First-principles data

SevenNet-0 (machine-learned potential) gives Pr3Sn (space group Pm-3m) a unit cell volume (Z = 1) of 125.5 Å³.